compound & symmetry & theory & longitudinal sound velocity v$_l$ (polycrystalline average) [km/s] & polycrystalline transverse sound velocity [km/s] & Debye temperature θ$_D$ calculated from elastic constants [K] \\
\hline
BaMn$_2$O$_4$ & P2$_1$/m & r2SCAN+rVV10, from the elastic constants & 5.42 & 2.76 & 373 \\